crystal  symmetry  theory  result
Ho₂CF₂  No. 164  r2SCAN  stiffness coefficient c11 244 GPa; stiffness coefficient c12 81.5 GPa; stiffness coefficient c13 89.5 GPa; stiffness coefficient c33 192 GPa; stiffness coefficient c44 94.8 GPa; stiffness coefficient c14 9.3 GPa
CoSiF₆·6H₂O  No. 2  r2SCAN+U+rVV10  stiffness coefficient c45 2.1 GPa; stiffness coefficient c46 2.3 GPa; stiffness coefficient c56 1.2 GPa
Cs₃Zr₂I₉  No. 194  r2SCAN+rVV10  stiffness coefficient c11 26.2 GPa; stiffness coefficient c12 9.8 GPa; stiffness coefficient c13 6.9 GPa; stiffness coefficient c33 27.4 GPa; stiffness coefficient c44 4.7 GPa
Cr₄OF₁₁  No. 3  r2SCAN+U and HSE06  stiffness coefficient c46 4.7 GPa
SrAlNbO₅  No. 15  r2SCAN  stiffness coefficient c11 187 GPa; stiffness coefficient c12 74.2 GPa; stiffness coefficient c13 73.0 GPa; stiffness coefficient c22 286 GPa; stiffness coefficient c23 87.5 GPa; stiffness coefficient c33 238 GPa
KGeON  No. 29  r2SCAN  stiffness coefficient c44 26.7 GPa; stiffness coefficient c55 61.0 GPa; stiffness coefficient c66 18.1 GPa
Ba2Pd3P3  Immm  r2SCAN  stiffness coefficient c11 140 GPa; stiffness coefficient c12 61.6 GPa; stiffness coefficient c13 69.9 GPa; stiffness coefficient c22 121 GPa; stiffness coefficient c23 62.3 GPa; stiffness coefficient c33 148 GPa
Sc₄Zn₂In₅  No. 10  r2SCAN  stiffness coefficient c46 3.6 GPa